amorphous Fe59Cr25B11Si5 was studied in r2SCAN meta-GGA (remark: a learned potential made the glass), where its mass density (ρ) equals 6.969 g/cc, its average number of nearest neighbors per atom equals 12.305, its bond length (mean) equals 2.549 Å and its ΔE_form equals 0.165 eV atom⁻¹.